DFT results

Q: What does HSE06 give for anti-K2NiF4-type Ba₄Sb₂O?
A: The cell volume is 508.3 Å³ and the number of atoms in the cell is 14.

Task: estimate the LDA result for MgCu₂SnS₄ (space group P4̄2m).
Answer: cell volume (8 atoms) 156.9 Å³ and volume per atom 19.61 Å³

Q: What does PET-MAD-S 1.6+D3(BJ) (machine-learned potential) give for Ba₂SrCaS₄ (space group P2/m)?
A: The cell volume is 229.2 Å³, the number of formula units Z is 1 and the volume per atom is 28.65 Å³.

Q: What does r²SCAN give for PaFe₂ (space group P6₃/mmc)?
A: The cell volume (12 atoms) is 189.2 Å³ and the volume per atom is 15.77 Å³.

Q: What does r²SCAN give for Rb₃RuO₃ (space group Cmcm)?
A: The cell volume is 627.8 Å³ and the number of formula units Z is 4.

Q: What does rev-vdW-DF2 give for α-tungsten hexachloride?
A: The cell volume (hexagonal axes, Z = 3) is 522.3 Å³.

Q: What does r²SCAN give for Ba₆La₂Ga₄O₁₅ (space group Cc)?
A: The cell volume is 1727 Å³, the number of formula units Z is 4 and the volume per atom is 15.99 Å³.

Q: What does PBEsol give for NbMoCu3Al3 (space group Pmm2)?
A: The cell volume (8 atoms) is 112.6 Å³.

Task: estimate the PET-OMat-S (machine-learned potential) result for ordered Sn₀.₁Si₀.₄Ge₀.₅ (space group R3m).
Answer: cell volume (hexagonal axes, 30 atoms) 701.8 Å³ and volume per atom 23.39 Å³

Task: estimate the r²SCAN result for Mg₂Rh₄AlGe (space group P4/mmm).
Answer: cell volume 110.2 Å³, number of atoms in the cell 8 and volume per atom 13.78 Å³

Q: What does HSE06 give for CsNaH2 (space group R3m)?
A: The cell volume (hexagonal axes) is 266.8 Å³ and the number of atoms in the cell is 12.

Q: What does PBEsol give for diyttrium carbide electride?
A: The cell volume (hexagonal axes, Z = 3) is 199.6 Å³.

Task: estimate the MS2 result for LuNbN₂ (space group P6₃/mmc).
Answer: cell volume 93.04 Å³ and number of atoms in the cell 8

Task: estimate the r²SCAN result for Sc₂PSe (space group P4/mmm).
Answer: cell volume 77.80 Å³ and number of formula units Z 1

Q: What does PBEsol give for CdGePAs (space group R3m)?
A: The cell volume (hexagonal axes) is 289.6 Å³ and the number of atoms in the cell is 12.

Task: estimate the r²SCAN result for ordered Hf₀.₅Zr₀.₅N (space group Pmmn).
Answer: cell volume (8 atoms) 94.28 Å³